DFT results

compound, method, result
"Al0.75In0.25N/Ga0.6875Al0.3125N heterostructure, strained to In0.0625Ga0.9375N (0001)", HSE06 with spin–orbit coupling, computed Eg(In0.25Al0.75N) 3.567 eV; computed Eg(Al0.3125Ga0.6875N) 3.680 eV
"Ga0.875Al0.125N/Al0.75In0.25N heterostructure, strained to GaN (0001)", HSE06 with spin–orbit coupling, computed Eg(Al0.125Ga0.875N) 3.47 eV; computed Eg(In0.25Al0.75N) 3.57 eV